First-principles data

r2SCAN+U run on CaNi2O4 in C2/c finished: E above hull = 83 meV atom⁻¹, density ρ = 4.74 g/cm^3
MVS run on NaAlSe2 in I-42d finished: effective mass of electrons = 0.27 m0
r2SCAN run on SrPtO3 in Cmcm finished: second-order elastic constant C11 = 355 GPa, second-order elastic constant C12 = 92.6 GPa, second-order elastic constant C13 = 72.3 GPa, second-order elastic constant C22 = 215 GPa, second-order elastic constant C23 = 134 GPa, second-order elastic constant C33 = 312 GPa
HSE06 with spin–orbit coupling run on Sr5Mo2N7 in P-1, holes in the valence band (remark: The holes are so heavy that they may hop rather than move in bands, which the calculation assumes) finished: Seebeck coefficient S at T = 900 K and doping concentration 1e+18 cm⁻³ = 704 μV K⁻¹, Seebeck coefficient S at T = 900 K and doping concentration 1e+19 cm⁻³ = 506 μV K⁻¹, Seebeck coefficient S at T = 900 K and doping concentration 1e+20 cm⁻³ = 306 μV K⁻¹, Seebeck coefficient S at T = 900 K and doping concentration 1e+21 cm⁻³ = 86 μV K⁻¹
r2SCAN+rVV10 run on Sb2Te3 in Pnma finished: density ρ = 6.18 g/cm^3, cohesive energy (E_coh) = 2.72 eV per atom [observed: Sb2Te3 (R-3m): cohesive energy = 2.53 eV per atom (heats of formation); Sb2Te3 (rhombohedral, R-3m): density = 6.5 g/cm³]
PBEsol run on Y5BSe4 in I4/m finished: D(E) averaged from about 0.2 eV below to about 0.2 eV above EF = 0.329 states/eV per atom, VRH shear modulus G = 52.71 GPa, Hill Young's modulus EH = 130.5 GPa, C11 = 171.9 GPa, C12 = 43.44 GPa, C13 = 24.13 GPa
r2SCAN run on Tm2CoGe2 in C2/m finished: shear modulus = 64.2 GPa, Young's modulus E = 159 GPa, Poisson's ratio = 0.24, density ρ = 9.58 g/cm^3, bulk modulus −V(∂P/∂V) = 100 GPa, universal anisotropic index = 0.10
r2SCAN run on CaPd2Ga2 in P4/nmm finished: E_form = -0.76 eV per atom
r2SCAN+rVV10 run on MnGaSn2S5 in Cmc21 finished: average QTAIM charge of Mn = 1.30 e, average QTAIM charge of Ga = 1.31 e, average QTAIM charge of Sn = 1.11 e, average QTAIM charge of S = -0.96 e
r2SCAN with spin–orbit coupling run on Y2MnPt9 in P4/mmm finished: spin magnetization μ₀M = 0.28 T
r2SCAN+rVV10 run on Ti2O3 (01-12) (R-3c)/AlGaN2 (100) (Pmc21) [wurtzite (11-20)] stack finished: d_min (film–substrate) = 1.79 Å, interfacial dipole shift = -0.535 eV
HSE06 run on Cu5PdS4 in Pmmn finished: computed bandgap = 0.00 eV
PBEsol+DMFT run on Hf2Co6B in Fm-3m finished: largest long-lived d-shell local moment in the paramagnetic state = 0.259 Bohr magnetons, largest instantaneous d-electron local moment = 1.423 Bohr magnetons, effective mass enhancement = 1.561
r2SCAN run on RhAuZn in P63/mmc finished: width of the energy range where the principal components of Re ε differ in sign = 0.00 eV, mean imaginary part of the interband dielectric function from 800 to 2500 nm = 34
r2SCAN+rVV10 run on amorphous Al2O3-SiO2-CaO (molar ratio 25:50:25) (remark: a learned potential made the glass; this method failed its lab check; its conductivities tend to be low) finished: harmonic Allen-Feldman heat conductivity at 300 K = 0.959 W/(m K), thermal diffusivity at 300 K = 0.472 mm²/s
r2SCAN run on double perovskite Ba2MnMoO6 in Fm-3m finished: B0 = 134 GPa
r2SCAN+rVV10 run on PbSnBrCl3 in Cmcm finished: electron effective mass along the c axis = 0.15 m0, electron effective mass along [100] = 2.4 m0
r2SCAN run on U2V2O11 in P21/c finished: density ρ = 5.18 g/cm^3, decomposition energy (negative if stable) = 12 meV atom⁻¹, cohesive energy (E_coh) = 6.33 eV per atom [observed: U2V2O11 (monoclinic): density = 5.6 g/cm³ (experimental density)]
HSE06 run on SrLaLiSSe2 in Cmcm finished: softest optical mode frequency at q = 0 (negative if unstable) = 50.60 cm⁻¹
r2SCAN+rVV10 run on CuAuAl2Te4(101) surface in I-4, terminated by Te over Al, from the bulk band edges finished: E_vac − E_VBM = 5.23 eV
r2SCAN run on Ra2ScO3F in I4mm, at 300 K finished: a-axis phonon thermal conductivity κph = 5.2 W/(m K), lattice thermal conductivity along [010] = 5.2 W/(m K), c-axis lattice thermal conductivity = 2.8 W/(m K)
r2SCAN+rVV10 run on amorphous N0.5Si0.5 (2.854 g/cm3) (remark: a learned potential made the glass) finished: cv (harmonic, 100 K) = 0.173 kJ/(kg K), cv (harmonic, 150 K) = 0.332 kJ/(kg K), cv (harmonic, 200 K) = 0.478 kJ/(kg K), cv (harmonic, 250 K) = 0.603 kJ/(kg K), cv (harmonic, 300 K) = 0.706 kJ/(kg K), cv (harmonic, 400 K) = 0.854 kJ/(kg K)
r2SCAN run on Ba2MgAg2 in C2/m finished: second-order elastic constant C44 = 13.7 GPa, second-order elastic constant C55 = 10.9 GPa, second-order elastic constant C66 = 15.1 GPa, second-order elastic constant C15 = -1.4 GPa, second-order elastic constant C25 = 0.5 GPa, second-order elastic constant C35 = -3.6 GPa
RPA@r2SCAN run on KIrTe2 in P63/mmc finished: E_form = -0.61 eV per atom
r2SCAN run on Y3Pt7Ge2 in Cmmm finished: wavelength of the dip in R(λ) = 520 nm, reflectivity at the dip = 47 %
r2SCAN+rVV10 run on La2GeBr2 in R-3m finished: volume = 33.4 A^3/atom
r2SCAN with spin–orbit coupling run on KH3F4 in R-3c, mobile electrons finished: Seebeck coefficient S at T = 600 K and doping concentration 1e+18 cm⁻³ = -516 μV K⁻¹, Seebeck coefficient S at T = 600 K and doping concentration 1e+19 cm⁻³ = -319 μV K⁻¹, Seebeck coefficient S at T = 600 K and doping concentration 1e+20 cm⁻³ = -140 μV K⁻¹
r2SCAN+rVV10 with HSE06 band edges run on P-4m2 InGaAs2(112) [zincblende (110)] on Ia-3 Y2O3(110) finished: barrier height for holes going from InGaAs2 to Y2O3 = 2.67 eV, barrier height for electrons going from Y2O3 to InGaAs2 = -2.45 eV
PBEsol run on Ag2AlInSeS3 in P1 finished: harmonic mean of the directional hole effective masses = 0.413 m0, VRH shear modulus G = 17.64 GPa, Hill Young's modulus EH = 48.50 GPa, highest Γ-point phonon frequency of the simulation cell = 417.9 cm⁻¹, mixing enthalpy with respect to C2 Ag2In2SeS3 and C2 Ag2Al2SeS3 = 1.646 meV atom⁻¹, polycrystalline Poisson's ratio ν (Hill average) = 0.375
r2SCAN with HSE06 band edges run on double perovskite Sr2ScSbO6 in P21/c, F_O, site 4e at 0.2 0.01 0.26 finished: (+/-) defect level above the top of the valence band = 4.23 eV, (+/-) defect level below the bottom of the conduction band = 1.47 eV
r2SCAN+rVV10 run on C17H15NO4S in P-1 finished: hole effective mass at 5 degrees from the crystallographic a direction = 6.4 m0
r2SCAN run on Co2WAl in P4/mmm finished: second-order elastic constant C11 = 329 GPa, second-order elastic constant C12 = 46.2 GPa, second-order elastic constant C13 = 148 GPa, second-order elastic constant C33 = 317 GPa, second-order elastic constant C44 = 182 GPa, second-order elastic constant C66 = 116 GPa